First-principles data

Si(100)–ScSi interface, with segregated Mg | r2SCAN meta-GGA | interface energy: 0.99 J m-2
Ge(110)–V₃Sb interface | r2SCAN meta-GGA | interface energy: 1.11 J m-2
GaSb(110)–Sc₅Si₃ interface | r2SCAN meta-GGA | interface energy: -0.07 J m-2
NbCrN on InAlAs2(001) | r2SCAN meta-GGA | interface energy: 0.45 J m-2
β-Ga₂O₃(001)–TiNi interface | r2SCAN meta-GGA | interface energy: -3.31 J m-2
CdSe(0001)–ZrSi₂ interface | r2SCAN meta-GGA | interface energy: -0.73 J m-2
Ga₂AsSb(110)–Be interface | r2SCAN meta-GGA | interface energy: 1.60 J m-2
In₂AsP(001)–TiGa₃ interface | r2SCAN meta-GGA | interface energy: 0.84 J m-2
Ge(100)–TiCu₂Al interface | r2SCAN meta-GGA | interface energy: 0.98 J m-2
IrSn2 on c-BN(110) | r2SCAN meta-GGA | interface energy: 3.70 J m-2
AlGaN₂(0001̄)–PdCoO₂ interface | r2SCAN meta-GGA | interface energy: -2.75 J m-2
BAs(001)–YSn₃ interface | r2SCAN meta-GGA | interface energy: -0.04 J m-2
YAs on GaAs(001) | r2SCAN meta-GGA | interface energy: 0.901 J m-2
InGaP₂(110)–Cr₃Si interface | r2SCAN meta-GGA | interface energy: 1.67 J m-2
ZnS(001)–NiSb interface | r2SCAN meta-GGA | interface energy: 1.13 J m-2
Si(100)–Er₃Si₅ interface | r2SCAN meta-GGA | interface energy: 0.94 J m-2